DFT results

[HSE] MgZnSe₂ (space group I-42d): volume of the conventional unit cell = 396.0 Å³, number of formula units Z = 4, volume per atom = 24.75 Å³
[PET-OMAD-S (machine-learned potential)] Ta₃TiMo₂Pt₂ (space group I4mm): volume of the conventional unit cell = 257.8 Å³, number of formula units Z = 2, volume per atom = 16.11 Å³
[SevenNet-0 (machine-learned potential)] GeBiSbS₄ (space group I-4m2): volume of the conventional unit cell (Z = 2) = 344.8 Å³, volume per atom = 24.63 Å³
[PET-MAD-S 1.6 (machine-learned potential)] Hf₄C₂AsSe (space group P-6m2): volume of the conventional unit cell = 126.0 Å³, number of formula units Z = 1
[r2SCAN+D3(BJ)-ATM] CdZnS₂ (space group P-4m2): volume of the conventional unit cell = 88.25 Å³, number of formula units Z = 1
[r2SCAN+D3(BJ)] Ru4ZrGe3 (space group Im-3m): volume of the conventional unit cell (16 atoms) = 227.2 Å³, volume per atom = 14.20 Å³
[GGA-PBEsol] NdCrO4 (space group I41/amd): volume of the conventional unit cell (24 atoms) = 339.6 Å³
[GGA-PBEsol] cubic Laves phase NbCo₂: volume of the conventional unit cell (Z = 8) = 294.2 Å³
[GGA-PBEsol] CaPb4Se2S3 (space group C2/m): volume of the conventional unit cell (20 atoms) = 525.2 Å³, volume per atom = 26.26 Å³
[GGA-PBEsol] ordered PbS₀.₅Se₀.₅ (space group P4/mmm): volume of the conventional unit cell (4 atoms) = 108.0 Å³, volume per atom = 27.00 Å³
[r²SCAN] CaMnHf₂Se₆ (space group C2): volume of the conventional unit cell (20 atoms) = 524.8 Å³, volume per atom = 26.24 Å³
[r²SCAN] Ga₂AlP₂As (space group P-3m1): volume of the conventional unit cell (6 atoms) = 103.7 Å³, volume per atom = 17.28 Å³
[r²SCAN] CaY₂Be₂P₄ON₁₀ (space group Pc): volume of the conventional unit cell = 430.8 Å³, number of formula units Z = 2
[r²SCAN] Y₂In₃Ga₃N₈ (space group P3m1): volume of the conventional unit cell = 234.0 Å³, number of atoms in the cell = 16
[r2SCAN+D3(BJ)] Nb3TeS5 (space group P31m): volume of the conventional unit cell = 186.1 Å³, number of formula units Z = 1
[vdW-DF-cx] Ba(IO₃)₂·H₂O (space group C2/c): volume of the conventional unit cell = 698.4 Å³, number of atoms in the cell = 48
[GGA-PBEsol] NbN (niobium nitride) (space group I4₁md): volume of the conventional unit cell = 85.20 Å³, number of formula units Z = 4
[MS2] GaIn₃PAs₃ (space group Pmm2): volume of the conventional unit cell (8 atoms) = 208.8 Å³
[r²SCAN] Ag3TeO3F3 (space group R3): volume of the conventional unit cell (hexagonal axes) = 424.9 Å³, number of formula units Z = 3, volume per atom = 14.16 Å³
[GGA-PBEsol] CuS (space group P-6m2): volume of the conventional unit cell (6 atoms) = 98.04 Å³, volume per atom = 16.34 Å³
[r²SCAN] La2HfRuO6 (space group P21/c): volume of the conventional unit cell (Z = 2) = 265.2 Å³, volume per atom = 13.26 Å³
[PET-MAD-S 1.6 (machine-learned potential)] SrMg₆Y (space group P4/mmm): volume of the conventional unit cell (8 atoms) = 221.2 Å³
[r2SCAN+rVV10] BaSrCa₂Se₄ (space group P2/m): volume of the conventional unit cell = 235.2 Å³, number of formula units Z = 1, volume per atom = 29.40 Å³
[r²SCAN] SrNb2Se4 (space group P212121): volume of the conventional unit cell (Z = 4) = 674.5 Å³
[HSE] V3Cr3Ge2 (space group R32): volume of the conventional unit cell (hexagonal axes) = 292.8 Å³, number of atoms in the cell = 24
[r²SCAN] Bi₂O₂S (bismuth oxysulfide) (space group Pnnm): volume of the conventional unit cell = 180.5 Å³, number of formula units Z = 2
[r²SCAN] ScCsSe₂O₈ (space group P-3m1): volume of the conventional unit cell = 226.3 Å³, number of formula units Z = 1
[r2SCANh] Ti15WO32 (space group P-4m2): volume of the conventional unit cell = 546.2 Å³, number of atoms in the cell = 48
[HSE] MgCuP (space group F-43m): volume of the conventional unit cell (12 atoms) = 198.3 Å³, volume per atom = 16.53 Å³
[r2SCAN+rVV10] La₂SeBr₂ (space group R-3m): volume of the conventional unit cell (hexagonal axes) = 475.7 Å³, number of atoms in the cell = 15, volume per atom = 31.71 Å³
[r2SCAN+D4] beta-tetraphosphorus pentasulfide: volume of the conventional unit cell (18 atoms) = 417.8 Å³
[BEEF-vdW] La₂Ni₂Zn (space group Immm): volume of the conventional unit cell = 213.0 Å³, number of formula units Z = 2